Computed values

We ran r²SCAN on Al4Ir2LaRu (R-3m) and found that its mean Bader charge (La) is 1.45 e, its mean Bader charge (Ru) is -1.99 e, its mean Bader charge (Ir) is -3.29 e and its mean Bader charge (Al) is 1.78 e.
When Mo3Nb4W2 (P-3m1) is calculated with r²SCAN, the bulk modulus is 238 GPa.
We ran r²SCAN on Hf2Zr2C3 (C2/m) and found that its electron phonon coupling lambda is 0.33, its three lowest branches share of lambda is 15 %, its superconducting temperature is 0.00 K, its superconducting temperature anisotropic is 0.12 K, its Sommerfeld coefficient with phonon enhancement is 7.1 mJ/(K² mol of formula units) and its states of both spins at Fermi level is 0.32 per eV per atom.
When Pr2ScNbO7 (Imma) is calculated with r²SCAN, the depth of the self-trapped electron's level is 1.64 eV and the electron self-trapping energy is 0.64 eV.
We ran HSE06 on the V 2p3/2 core level of Zn2VO(PO4)2 (I4cm) and found that its binding energy from the valence band top is 513.97 eV.
When GeHfSe (P4/nmm) is calculated with r2SCAN + SOC (remark: The undoped crystal's own electrons and holes change the coefficient by 10 μV/K or more up to 10²⁰ per cm³ at 300 K, up to 10²¹ at 600 K and up to 10²¹ at 900 K, and the second set's often at heavier doping and lower temperature too. Those values hang on the overlap, and on giving electrons and holes the same relaxation time. r2SCAN can close a real gap. HSE06 gives these bands no gap), the undoped Seebeck coefficient (a, 300 K) is 19 μV/K, the undoped Seebeck coefficient (a, 600 K) is 24 μV/K, the undoped Seebeck coefficient (a, 900 K) is 28 μV/K and the undoped Seebeck coefficient (c, 900 K) is -45 μV/K.
When CuIrZr (Cmcm) (pressure: 15 GPa) is calculated with PBEsol, the lowest optical phonon at the zone centre (negative if imaginary) is 95.69 cm⁻¹.
We ran r²SCAN on the AlN2Zr4 (0001) surface (P63/mmc) and found that its adsorption energy of whole H2O in r2SCAN is -0.77 eV.
When CoFeNi10Pd4 (C2/m) is calculated with r²SCAN, the formation energy is 0.0 eV/atom.
We ran PBEsol on GeMg4N8Si3 (P1) (uniaxially strained by +2.4% along [010]) and found that its lowest optical phonon at the zone centre (negative if imaginary) is 183.2 cm⁻¹, its mean electronic relative permittivity is 4.586 and its long-wavelength refractive index (mean over directions) is 2.142.
We ran PET-OMat-S (machine-learned potential) on YMn2GeSi (I4mm) and found that its lowest optical phonon at the zone centre (negative if imaginary) is 152.5 cm⁻¹.
We ran PBEsol on C6Mo5W (P-6m2) and found that its resistivity at 300 K is 8 μΩ cm.
When Ag4Au8In (Pmm2) is calculated with r²SCAN, the reflectance (450 nm) is 53 %, the reflectance (550 nm) is 78 %, the reflectance (633 nm) is 86 % and the reflectance (650 nm) is 87 %.
We ran r2SCAN+U on Cs2PbCo3F12 (P-1) and found that its electron effective mass is 12.00 m_e.
When Ta2NbMoB4 (Amm2) is calculated with r²SCAN, the interband ε2 (3 eV) is 14 and the interband ε2 (5 eV) is 14.
We ran r2SCAN and HSE06 on AgF6Pt (P-1) and found that its static dielectric constant is 6.
When AlBGaInP4 (Pm) (uniaxially strained by -3.6% along [001]) is calculated with MACE-MPA-0 (machine-learned potential), the lowest optical phonon at the zone centre (negative if imaginary) is 67.97 cm⁻¹.
When Rb2SnI2Br4 (I4/m) is calculated with r2SCAN+rVV10, the hole mass (in the ab plane) is 2.8 m_e and the hole mass (along c) is 0.80 m_e.
When HIOZr (R-3m) is calculated with r2SCAN+D3(BJ), the calculated band gap is 2.4 eV.
We ran r2SCAN with HSE06 band edges on an O self-interstitial (O_{i}) in BCaGaO4 (Ccc2) (growth conditions most conducive to defect formation) and found that its formation energy with Fermi level at valence band top (charge +1) is 1.11 eV, its formation energy with Fermi level at valence band top (charge 0) is 2.68 eV, its formation energy with Fermi level at valence band top (charge -1) is 5.65 eV and its formation energy with Fermi level at valence band top (charge -2) is 8.84 eV.
We ran r²SCAN on Rh12Si7Zr2 (P-3) and found that its plasma frequency is 0.97 eV, its rms Fermi velocity is 1.86 ×10⁵ m/s, its resistivity times mean free path is 108 ×10⁻¹⁶ Ω m², its lowest plasma frequency is 0.80 eV, its highest plasma frequency is 1.24 eV and its resistivity times mean free path along best axis is 74.3 ×10⁻¹⁶ Ω m².
When Sr3Ni2Cu2P4 (P-3m1) is calculated with r²SCAN, the mean interband ε2 from 800 to 2500 nm is 11.
We ran r2SCAN+U on F6TlVZn (Imma) and found that its mean Bader basin volume (Tl) is 34.8 Å³, its mean Bader basin volume (Zn) is 8.4 Å³, its mean Bader basin volume (V) is 7.7 Å³ and its mean Bader basin volume (F) is 14.6 Å³.
We ran PBEsol on KSe3 (C2) and found that its formation energy is -0.4 eV/atom.
We ran r²SCAN on filled skutterudite As12BaIr4 and found that its field gradient Vzz (Ba) is 0.00 ×10²¹ V/m², its field gradient Vzz (As) is -10.9 ×10²¹ V/m², its field gradient's asymmetry (As) is 0.43, its quadrupole coupling size (As) is 82.1 MHz and its highest NQR line (As) is 42.3 MHz.
We ran r²SCAN on Ru-99 Moessbauer spectrometry of CaRu4Y (F-43m) and found that its isomer shift against Ru metal (Ru) is 0.15 mm/s, its quadrupole coupling (Ru) is -0.30 mm/s, its field gradient Vzz (Ru) is -3.82 ×10²¹ V/m² and its field gradient's asymmetry (Ru) is 0.00.
We ran PET-OMat-S (machine-learned potential) on Bi substituting for Sn (next to 1 Ge, 2 Si and 1 Sn) in Sn2GeSi2 (P-1) (1 in 12) and found that its substitution energy is 0.7 eV.
We ran r2SCAN, with HSE06's ε∞ on NiGeO3 (R-3) and found that its highest vibration at Γ, with the longitudinal shift is 729 cm⁻¹.
We ran r²SCAN on Ca5FSn3 (I4/mcm) and found that its nearest neighbours (Ca–F) is 2.35 Å, its nearest neighbours (Sn–Sn) is 2.92 Å and its nearest neighbours (Ca–Sn) is 3.21 Å.
We ran r2SCAN+rVV10 on Ag2MnSnTe4 (Pmn21) and found that its formation energy is -0.2 eV/atom.
When Sr3Zn2P4 (C2/m) is calculated with HSE06 + SOC, the undoped conductivity over relaxation time (third, 300 K) is 0.0016 ×10¹⁸ per Ω m s, the undoped conductivity over relaxation time (third, 600 K) is 0.042 ×10¹⁸ per Ω m s and the undoped conductivity over relaxation time (third, 900 K) is 0.12 ×10¹⁸ per Ω m s.
When Fe2NiV (P4/mmm) is calculated with r2SCAN + SOC, the orbital moments (spins along c, V) is -0.012 μB, the orbital moments (spins along c, Ni) is 0.010 μB, the orbital moments (spins along a, V) is -0.019 μB and the orbital moments (spins along a, Ni) is 0.014 μB.